PET-OMat-S (machine-learned potential) predicts that the Ca-Cu compound CaCu (Pm-3m) has a unit-cell volume of 44.67 Å³ and a number of atoms in the cell of 2.
r2SCAN+U predicts that the lithium nickel fluoride Li3Ni2F10 (P2) has a unit-cell volume (Z = 1) of 162.0 Å³ and a volume per atom of 10.80 Å³.